{"formula": "Cu₄MgZr", "sg": "F-43m, No. 216", "xc": "EAM (force field)", "remark": "without LO-TO splitting", "highest optical phonon frequency at Γ [cm⁻¹]": 328}